Simulation summary

Task: estimate the r²SCAN+rVV10 result for a CuAl(001) [C2/m]/Mo2B(001) [I4/mcm] stack.
Answer: work per unit area to separate the interface into two free surfaces 4.27 J/m2, minimum atom–atom distance between film and substrate 2.50 Å and interfacial contact potential -1.06 eV

Q: What does r²SCAN+rVV10 give for a Ho(10-10) [P6_3/mmc]/NaCl(100) [Fm-3m] stack (remark: this method failed a lab check: work of separation)?
A: The work per unit area to separate the interface into two free surfaces is 0.440 J/m2.

Q: What does r²SCAN+rVV10 give for a GdVO4(110) [I4_1/amd]/Ca2SnO4(101) [Pbam] stack?
A: The work per unit area to separate the interface into two free surfaces is 0.992 J/m2, the minimum atom–atom distance between film and substrate is 2.18 Å and the dipole-induced potential shift at the interface is 0.347 eV.

Q: What does r²SCAN+rVV10 give for a ZnTe(110) [F-43m]/InGaSb2(100) [P-4m2] [zincblende (110)] stack, lattice match 3?
A: The reversible work per unit area to separate the interface into two free surfaces is 0.47 J/m2, the d_min across the interface is 2.41 Å and the dipole-induced energy shift at the interface is 0.01 eV.

Task: estimate the r²SCAN+rVV10 result for a Nd2O3(0001) [P-3m1]/Ag2GeS3(010) [Cmc2_1] stack.
Answer: work per unit area to separate the interface into two free surfaces 0.91 J/m2, minimum atom–atom distance between film and substrate 1.83 Å and dipole-induced potential shift at the interface -0.99 eV

Task: estimate the r²SCAN+rVV10 result for a Bi2GeO5(110) [Cmc2_1]/LaAsTe(100) [Pnma] stack.
Answer: work per unit area to separate the interface into two free surfaces 1.22 J/m2, minimum atom–atom distance between film and substrate 2.37 Å and dipole-induced potential shift at the interface 0.41 eV

Q: What does r²SCAN+rVV10 give for a GeTe(110) [Fm-3m]/Sr2GeSe4(010) [Ama2] stack?
A: The work per unit area to separate the interface into two free surfaces is 0.479 J/m2, the minimum atom–atom distance between film and substrate is 2.61 Å and the dipole-induced potential shift at the interface is 0.809 eV.

Q: What does r²SCAN+rVV10 give for a Cu2HgSiSe4(010) [Pmn2_1]/CaF2(111) [Fm-3m] stack?
A: The work per unit area to separate the interface into two free surfaces is 0.293 J/m2, the minimum atom–atom distance between film and substrate is 2.38 Å and the dipole-induced potential shift at the interface is 0.499 eV.